Simulation summary

Crystal, Symmetry, Theory, Remark, Net moment per formula unit [μB]
NaFeBr3, Ama2, r2SCAN+U+rVV10, -, 0.00
honeycomb Na2IrO3, -, RPBE, in its own antiferromagnetic order, 0.00
Sc5HfC4, C2/m, r2SCAN+rVV10, -, 1.07
MgBe2H6, C2/c, r²SCAN, -, 0.00
β-Nb2N, P-31m, r²SCAN, -, 0.00
IrCo, R-3m, HSE, other calculations of this phase find no net moment, 2.26
Zn2P2O7, P1, HSE, -, 0.00
TiFe2Al, P4/mmm, GGA-PBEsol, other calculations of this phase find no net moment, 0.55
NaVF3, Pnma, r2SCAN+rVV10, -, 0.00
Co5Ga4Bi2, C2/m, r²SCAN, -, 0.00
Ti7VRu16Ge8, Fm-3m, r²SCAN, -, 1.03
ScCrO4, Cmcm, GGA-PBEsol, another spin order may be lower, 1.00
α-NaFeO2, R-3m, SCAN, not the ground state, 5.0
Na2MgHg3Tl3, P6_3/mcm, r²SCAN, -, 0.00
GaBr3, P21/c, HSE06+D3, -, 0.00
CoNiB2, P2_1/m, r²SCAN, -, 0.00